DFT results

crystal, symmetry, theory, unit cell volume (Z = 1) [Å³]
Ca2InLaS4, P2/m, hybrid DFT (HSE06), 205.0